Fr2AgCl5 [P4/mmm, no. 123]; DFT-HSE06 (remark: doubtful: it relaxed to a cell whose proportions differ from the given one's by over 8%); unit-cell volume: 299.4 Å³; number of atoms in the cell: 8